{"compound": "HfTa3Si2", "space_group": "Fmm2, No. 42", "method": "isotropic Eliashberg theory in r2SCAN", "r2SCAN-based critical temperature within the isotropic Migdal–Eliashberg formalism [K]": 0.5}
{"compound": "Pd3B", "space_group": "Pnma, No. 62", "method": "isotropic Eliashberg theory in r2SCAN", "r2SCAN-based critical temperature within the isotropic Migdal–Eliashberg formalism [K]": 0.0}